Formula; Symmetry; Functional; Result
HfNaRbTe3; No. 15; r²SCAN+rVV10; "electric field gradient Vzz at Rb -2.07 ×10²¹ V/m²; ηQ(Rb) 0.64; magnitude of the Rb quadrupole coupling constant 6.69 MHz; maximum rubidium nuclear quadrupole resonance (NQR) frequency 3.57 MHz; electric field gradient Vzz at Na -0.44 ×10²¹ V/m²; ηQ(Na) 0.07"
VMn3O8; No. 36; r²SCAN+U; "electric field gradient Vzz at V 8.80 ×10²¹ V/m²; ηQ(V) 0.09; magnitude of the V quadrupole coupling constant 11.1 MHz; maximum vanadium nuclear quadrupole resonance (NQR) frequency 2.37 MHz"
α-FASnI3; No. 38; r2SCAN; "electric field gradient Vzz at Sn 3.63 ×10²¹ V/m²; ηQ(Sn) 0.35; electric field gradient Vzz at C 4.03 ×10²¹ V/m²; ηQ(C) 0.62; electric field gradient Vzz at N -6.58 ×10²¹ V/m²; ηQ(N) 0.22"
PuSbO5; No. 15; r²SCAN+U; "electric field gradient Vzz at Sb -17.4 ×10²¹ V/m²; ηQ(Sb) 0.78; magnitude of the Sb quadrupole coupling constant 228 MHz; maximum antimony nuclear quadrupole resonance (NQR) frequency 62.7 MHz"